Calculated properties

revPBE predicts that trigonal LiNbO3 has a unit cell volume (hexagonal axes, 30 atoms) of 336.3 Å³.
r²SCAN predicts that Lu5Co6Ni5 in R-3m has a cell volume (hexagonal axes, Z = 9) of 2065 Å³ and a volume per atom of 14.34 Å³.
r²SCAN gives La3In4Ga2 in C2/m a conventional cell volume (18 atoms) of 502.0 Å³.
PET-OMat-S (machine-learned potential) gives WC in P63mc a cell volume (8 atoms) of 102.7 Å³ and a volume per atom of 12.84 Å³.
WC predicts that AlSb in F-43m has a volume of the conventional unit cell of 236.2 Å³ and a number of atoms in the cell of 8.
r2SCAN+U gives Na2BaMn(PO4)2 in P-3m1 a volume of the unit cell (Z = 1) of 178.9 Å³.
BLYP gives NaTlSSe in I212121 (remark: doubtful: it relaxed to a cell whose proportions differ from the given one's by over 8%) a volume of the conventional unit cell (Z = 4) of 536.7 Å³ and a volume per atom of 33.54 Å³.
PBE gives Pb4S3Se in R-3m a cell volume (hexagonal axes) of 667.6 Å³ and a number of formula units Z of 3.
PBEsol gives rutile-type ZrO2 in P42/mnm a cell volume V of 76.40 Å³ and a number of formula units Z of 2.
PBEsol predicts that TlNiAlF6 in P312 has a unit cell volume of 137.3 Å³ and a number of atoms in the cell of 9.
PBE gives Pr2Ni2I in P63/mmc a volume of the unit cell of 256.4 Å³ and a number of formula units Z of 2.
PET-MAD-S 1.6 (machine-learned potential) gives SrLiSF in P4/nmm a unit-cell volume of 140.2 Å³ and a number of formula units Z of 2.
EAM (force field) gives Ta2Al3Ti2 in R-3m a volume of the unit cell (hexagonal axes) of 381.9 Å³, a number of formula units Z of 3 and a volume per atom of 18.19 Å³.
r²SCAN gives CaNi2Si3 in I4/mmm a cell volume (24 atoms) of 367.0 Å³ and a volume per atom of 15.29 Å³.
SevenNet-l3i5 (machine-learned potential) gives Au3Sn4 in C2/m a cell volume of 347.9 Å³ and a number of formula units Z of 2.
MS0 predicts that Ti3CN2 in I4/mmm has a unit-cell volume of 116.9 Å³ and a number of formula units Z of 2.
r2SCAN+rVV10 predicts that La2ZnNiS6 in Pc has a cell volume (Z = 16) of 3392 Å³.
AM05 gives MgY2Cu in P4mm a cell volume V of 94.08 Å³ and a number of formula units Z of 1.
WC gives L12 Ag3Au in Pm-3m a unit cell volume of 67.10 Å³ and a number of formula units Z of 1.
r2SCAN+U predicts that Cu2V2O7 in Pnma has a cell volume of 627.9 Å³ and a number of atoms in the cell of 44.
r²SCAN predicts that SnC in Fm-3m has a unit cell volume of 107.3 Å³ and a number of atoms in the cell of 8.
LDA gives PbSe in R-3m (remark: doubtful: it relaxed to a cell whose proportions differ from the given one's by over 8%) a cell volume V (hexagonal axes, Z = 6) of 347.9 Å³ and a volume per atom of 29.00 Å³.
PBE gives double perovskite Sr2MgWO6 in I4/m a unit-cell volume of 256.7 Å³, a number of atoms in the cell of 20 and a volume per atom of 12.84 Å³.
r2SCAN+U predicts that LiFeF3 in Fddd has a conventional cell volume of 899.2 Å³ and a number of formula units Z of 16.
BLYP gives BaHo2ZnO5 in Pnma a cell volume V of 522.7 Å³ and a number of atoms in the cell of 36.
r²SCAN gives KDy(CO3)2 in C2/c a unit cell volume of 518.0 Å³ and a number of atoms in the cell of 40.
r²SCAN predicts that TlOs(SO4)2 in C2/m has a volume of the unit cell (Z = 2) of 347.3 Å³.
MACE-MPA-0 (machine-learned potential) predicts that In2SbBi in I-42d has a conventional cell volume (Z = 4) of 602.7 Å³.
MACE-MPA-0 (machine-learned potential) gives Mg2YFe2 in I4/mmm a unit cell volume of 197.7 Å³ and a number of atoms in the cell of 10.
HSE06 gives Fe3Ni3Zn2C2 in Fmmm a unit-cell volume (40 atoms) of 444.6 Å³.
r²SCAN predicts that ZrF4 in P42/m has a cell volume of 484.4 Å³ and a number of formula units Z of 8.
r²SCAN predicts that K2Sb2SSe3 in P1 has a unit-cell volume of 261.0 Å³ and a number of formula units Z of 1.